DFT results

diffusion Monte Carlo on cohesion (with LDA's fixed nodes) run on SrY2Te4 (P2/m) finished: cohesive energy by diffusion Monte Carlo = 4.74 eV per atom
diffusion Monte Carlo on cohesion (with LDA's fixed nodes) run on antimony sulfide bromide (SbSBr) (Pnma) finished: cohesive energy by diffusion Monte Carlo = 2.778 eV per atom
diffusion Monte Carlo on cohesion (with LDA's fixed nodes) run on cyclododecasulfur (elemental sulfur) finished: cohesive energy by diffusion Monte Carlo = 2.87 eV per atom; vs expt.: S (Fddd): cohesive energy 2.89 eV per atom (enthalpy of atomization)
diffusion Monte Carlo on cohesion (with LDA's fixed nodes) run on BaSiF6 (R-3m) finished: cohesive energy by diffusion Monte Carlo = 5.39 eV per atom
diffusion Monte Carlo on cohesion (with LDA's fixed nodes) run on C4H4N2 (Pnnm) finished: cohesive energy by diffusion Monte Carlo = 4.90 eV per atom
diffusion Monte Carlo on cohesion (with LDA's fixed nodes) run on BaAl4S7 (Pmn21) finished: cohesive energy by diffusion Monte Carlo = 4.60 eV per atom
diffusion Monte Carlo on cohesion (with LDA's fixed nodes) run on matlockite-type BaClF (P4/nmm) finished: cohesive energy by diffusion Monte Carlo = 5.006 eV per atom